{"formula": "monoclinic HfZrO₄ (102̄) [ferroelectric hafnia (210)] grown on BiTaO₄ (010)", "xc": "r2SCAN+rVV10", "separation work [J/m²]": 1.42, "minimum atom–atom distance between film and substrate [Å]": 2.05, "dipole potential step across the interface [eV]": 1.34}
{"formula": "P6/mmm YSi2(10-10) on I-42d ZnSnP2(100)", "xc": "r2SCAN+rVV10", "remark": "this method failed a lab check: work of separation", "separation work [J/m²]": 1.49}
{"formula": "Pt₂Si (101) grown on AlF₃ (011̄2)", "xc": "r2SCAN+rVV10", "remark": "this method failed a lab check: work of separation", "separation work [J/m²]": 0.315}
{"formula": "P63mc AlN(11-20) on Pmc21 AlInN2(010) [wurtzite (10-10)]", "xc": "r2SCAN+rVV10", "separation work [J/m²]": 1.86, "minimum atom–atom distance between film and substrate [Å]": 1.62, "dipole potential step across the interface [eV]": -0.16}
{"formula": "Pm-3m SrTiO3(110) on F-43m ZnS(110)", "xc": "r2SCAN+rVV10", "separation work [J/m²]": 1.06, "minimum atom–atom distance between film and substrate [Å]": 2.02, "dipole potential step across the interface [eV]": -1.25}
{"formula": "monoclinic Al₂O₃ (100) grown on SrTiO₃ (100)", "xc": "r2SCAN+rVV10", "separation work [J/m²]": 1.85, "minimum atom–atom distance between film and substrate [Å]": 1.97, "dipole potential step across the interface [eV]": 0.64}
{"formula": "Bi (0001)/Si-terminated 312 MAX-type Ti₃SiC₂ (0001)", "xc": "r2SCAN+rVV10", "ideal work of separation (W_sep) [J/m²]": 0.88, "work of adhesion Wad (at most 2γ_metal) [J/m²]": 0.62, "wetting angle [°]": 0, "separation between the metal and substrate slabs [Å]": 2.24}
{"formula": "SrCN₂ (112̄0) grown on Ca₂Si (100)", "xc": "r2SCAN+rVV10", "separation work [J/m²]": 0.91, "minimum atom–atom distance between film and substrate [Å]": 2.30, "dipole potential step across the interface [eV]": -0.68}
{"formula": "Cu (001)/HfO₂ (1̄11) (baddeleyite type)", "xc": "r2SCAN+rVV10", "remark": "this method failed a lab check: a work of adhesion's change between two substrates", "ideal work of separation (W_sep) [J/m²]": 1.09, "work of adhesion Wad (at most 2γ_metal) [J/m²]": 1.09, "wetting angle [°]": 117}
{"formula": "Ia-3 Tm2O3(110) on Fm-3m GeTe(110)", "xc": "r2SCAN+rVV10", "separation work [J/m²]": 0.80, "minimum atom–atom distance between film and substrate [Å]": 1.87, "dipole potential step across the interface [eV]": -1.52}
{"formula": "NiGe (001) grown on Cu₂ZnSnS₄ (100)", "xc": "r2SCAN+rVV10", "remark": "this method failed a lab check: work of separation", "separation work [J/m²]": 1.28}
{"formula": "Cd (0001)/HfO₂ (001) (tetragonal zirconia type)", "xc": "r2SCAN+rVV10", "remark": "this method failed a lab check: a work of adhesion's change between two substrates", "ideal work of separation (W_sep) [J/m²]": 0.49, "work of adhesion Wad (at most 2γ_metal) [J/m²]": 0.49, "wetting angle [°]": 86}
{"formula": "Fm-3m NaCl(100) on P42/nmc HgI2(001)", "xc": "r2SCAN+rVV10", "separation work [J/m²]": 0.150, "minimum atom–atom distance between film and substrate [Å]": 3.50, "dipole potential step across the interface [eV]": -0.00134}
{"formula": "P-3m1 ZrSe2(0001) on R-3 CrGeTe3(0001)", "xc": "r2SCAN+rVV10", "separation work [J/m²]": 0.303, "minimum atom–atom distance between film and substrate [Å]": 3.81, "dipole potential step across the interface [eV]": 0.0773}
{"formula": "δ-NbN (100) grown on TaC (100), coincidence cell 2", "xc": "r2SCAN+rVV10", "separation work [J/m²]": 1.59, "minimum atom–atom distance between film and substrate [Å]": 2.16, "work function difference (NbN minus TaC) [eV]": -0.726}
{"formula": "Ni₃Se₂ (011̄2) grown on BaTe₃ (100)", "xc": "r2SCAN+rVV10", "remark": "this method failed a lab check: work of separation", "separation work [J/m²]": 0.793}